Calculated properties

brucite (Mg(OH)2)
functional: DFT-LDA
highest phonon at Γ with LO-TO splitting: 3677 cm⁻¹